* Ba4AsBr5 (space group Immm): MACE-MPA-0+D3(BJ) (machine-learned potential) unit-cell volume (20 atoms) 787.9 Å³
* Ca2HfIr4Nb3 (space group C222, #21): PET-OMat-S (machine-learned potential) unit cell volume 425.5 Å³, number of atoms in the cell 20, volume per atom 21.28 Å³
* ordered In0.5Ga0.5Sb0.5P0.5 (space group P4/nmm, #129): GAM unit cell volume (8 atoms) 214.6 Å³
* Al12Pt7Y2 (space group P-6, #174): r2SCAN unit cell volume 350.7 Å³, number of formula units Z 1
* B2O5Ra2 (space group P2_1/c, #14): r2SCAN unit cell volume 612.0 Å³, number of formula units Z 4, volume per atom 17.00 Å³
* FeGa3Sc2 (space group P-1, #2): r2SCAN unit cell volume 205.4 Å³, number of atoms in the cell 12, volume per atom 17.12 Å³
* Ti2RuRh (space group Fm-3m): PET-OMat-S (machine-learned potential) unit-cell volume 236.0 Å³, number of atoms in the cell 16
* Be5HgS3Se3 (space group P3m1, #156): SCAN+rVV10 conventional cell volume (Z = 1) 207.4 Å³
* CdMgSb4Sn2 (space group I-4, #82): r²SCAN+rVV10 cell volume 549.3 Å³, number of formula units Z 2
* Cu9Ga2Zn7 (space group P-31m, #162): r2SCAN volume of the conventional unit cell (Z = 1) 225.9 Å³
* AgPdSnZr (space group F-43m, #216): HISS unit-cell volume (16 atoms) 295.7 Å³
* CaMgS2 (space group P4/mmm): r2SCAN unit-cell volume 82.36 Å³, number of atoms in the cell 4